{"compound": "BaSm2ZnO5", "space_group": "Pnma", "system": "absolute temperature 300 K", "method": "DFT (r2SCAN)", "lattice thermal conductivity (κ_l) along [100] [W/(m K)]": 2.0, "phonon thermal conductivity along b [W/(m K)]": 3.0, "κ_L,c [W/(m K)]": 2.5}
{"compound": "MnZrSe4", "space_group": "C2/m", "system": "absolute temperature 600 K", "method": "r2SCAN+rVV10", "remark": "metallic, and in good metals electrons carry most of the heat; the lattice part leaves out scattering by electrons, so may be too high", "lattice thermal conductivity (κ_l) along [100] [W/(m K)]": 0.93, "phonon thermal conductivity along b [W/(m K)]": 3.4, "κ_L,c [W/(m K)]": 2.1}
{"compound": "xenotime-type ScAsO4", "system": "absolute temperature 600 K", "method": "DFT (r2SCAN)", "κ_ph [W/(m K)]": 5.1, "lattice thermal conductivity κ_pure of isotopically pure material [W/(m K)]": 5.1, "lattice thermal conductivity at a crystallite size of 100 nm [W/(m K)]": 4.3, "lattice thermal diffusivity [mm²/s]": 1.6, "ρc_v [MJ/(m³ K)]": 3.24, "anharmonic linewidth/frequency (heat-capacity-weighted, %)": 3.6}
{"compound": "Cs2P2Se6", "space_group": "Immm", "system": "absolute temperature 300 K", "method": "r2SCAN+rVV10", "lattice thermal conductivity (κ_l) along [100] [W/(m K)]": 0.85, "phonon thermal conductivity along b [W/(m K)]": 0.37, "κ_L,c [W/(m K)]": 0.57}
{"compound": "BaMnP2S8", "space_group": "P-3", "system": "absolute temperature 300 K", "method": "DFT (r2SCAN)", "lattice thermal conductivity (κ_l) along [100] [W/(m K)]": 1.5, "phonon thermal conductivity along b [W/(m K)]": 1.5, "κ_L,c [W/(m K)]": 0.88}
{"compound": "BaIn2O4", "space_group": "P2_1/m", "system": "absolute temperature 300 K", "method": "DFT (r2SCAN)", "κ_ph [W/(m K)]": 6.0, "lattice thermal conductivity κ_pure of isotopically pure material [W/(m K)]": 6.0, "lattice thermal conductivity at a crystallite size of 100 nm [W/(m K)]": 4.0, "lattice thermal diffusivity [mm²/s]": 2.7, "ρc_v [MJ/(m³ K)]": 2.20, "anharmonic linewidth/frequency (heat-capacity-weighted, %)": 2.1}
{"compound": "Pt2S3", "space_group": "R-3m", "system": "absolute temperature 300 K", "method": "r2SCAN+rVV10", "remark": "metallic, and in good metals electrons carry most of the heat; the lattice part leaves out scattering by electrons, so may be too high", "κ_ph [W/(m K)]": 47, "lattice thermal conductivity κ_pure of isotopically pure material [W/(m K)]": 49, "lattice thermal conductivity at a crystallite size of 100 nm [W/(m K)]": 19, "lattice thermal diffusivity [mm²/s]": 23, "ρc_v [MJ/(m³ K)]": 2.04, "anharmonic linewidth/frequency (heat-capacity-weighted, %)": 0.35}
{"compound": "NaLi2Sb", "space_group": "Fm-3m", "system": "absolute temperature 300 K", "method": "DFT (r2SCAN)", "κ_ph [W/(m K)]": 3.7, "lattice thermal conductivity κ_pure of isotopically pure material [W/(m K)]": 3.8, "lattice thermal conductivity at a crystallite size of 100 nm [W/(m K)]": 3.1, "lattice thermal diffusivity [mm²/s]": 1.9, "ρc_v [MJ/(m³ K)]": 1.92, "anharmonic linewidth/frequency (heat-capacity-weighted, %)": 2.0}